ErPdSb (F-43m) by r²SCAN0 => unit cell volume 273.5 Å³, number of formula units Z 4, volume per atom 22.79 Å³